DFT results

Mo3PdPtN (space group P213, cubic)
functional: r2SCAN
total magnetic moment: 0.00 μB/formula unit

thorium nitride bromide (ThNBr) (space group P4/nmm, tetragonal)
functional: r²SCAN+D4
total spin moment: 0.00 μB/formula unit

CsCl-type AuCd
functional: r2SCAN
M_tot: 0.00 μB per formula unit

Li2PdPt (space group P63/mmc)
functional: r2SCAN
net magnetic moment: 0.00 μB/formula unit

Rb2Ge2SiO7 (space group Cc)
functional: r²SCAN+rVV10
net moment: 0.00 μB/formula unit

Zr2TiS4 (space group C2/m)
functional: PBEsol
remark: the magnetic order is undecided
total magnetic moment: 0.54 μB/formula unit

Ti4WMoAl2 (space group P4/mmm, tetragonal)
functional: r2SCAN
net magnetic moment: 0.00 μB per formula unit

Li3Hg3InSb4 (space group P-43m, cubic)
functional: r²SCAN+rVV10
total magnetic moment per formula unit: 0.00 μB

Mg3HfBe2B26 (space group P-1, triclinic)
functional: r2SCAN
total magnetic moment per formula unit: 0.00 μB

PtNi3 (space group C2/m, monoclinic)
functional: LDA
total spin moment per formula unit: 2.32 μB

Co2NbTe6 (space group R3m, rhombohedral)
functional: r²SCAN+rVV10
remark: the magnetic order is undecided
total magnetic moment per formula unit: 0.75 μB

Sc2MgAs2 (space group P4/mbm, tetragonal)
functional: r2SCAN
net magnetic moment: 0.00 μB/formula unit

In4Te3 (space group Pnnm)
functional: HSEsol
magnetic moment: 0.00 μB/formula unit

HfV2O6 (space group C2/m)
functional: r²SCAN+U
total magnetic moment per formula unit: 0.00 μB

MgIn2SnSb4 (space group I-42m, tetragonal)
functional: r2SCAN
magnetic moment per formula unit: 0.00 μB

ErZr3Ru4 (space group Im-3m, cubic)
functional: r²SCAN+U
remark: 4f moments left out
total magnetic moment per formula unit: 0.00 μB

manganese monoselenide (MnSe) (space group P63/mmc, hexagonal)
functional: PBEsol+SOC
remark: not the ground state
net magnetic moment: 3.84 μB per formula unit

Cu2ZnSiSe4 (space group Pc)
functional: r²SCAN+rVV10
total magnetic moment: 0.00 μB per formula unit

Rh2UO6 (space group P42/mnm, tetragonal)
functional: PBEsol
magnetic moment: 0.00 μB per formula unit

BaCo2As2 (space group I4/mmm, tetragonal)
functional: LAK
remark: other calculations of this phase find no net moment
net moment: 1.17 μB/formula unit

Sr2RhZn (space group Pnma, orthorhombic)
functional: r2SCAN
M_tot: 0.00 μB per formula unit

CoPdPt (space group I4mm, tetragonal)
functional: vdW-DF-C09
remark: another spin order may be lower
net moment per formula unit: 2.59 μB

Cr2RuBC (space group Pnnm, orthorhombic)
functional: PBE
magnetic moment per formula unit: 0.00 μB

RhTi7(CO3)16 (space group P-1, triclinic)
functional: r2SCAN
remark: the magnetic order is undecided
total spin moment per formula unit: 1.00 μB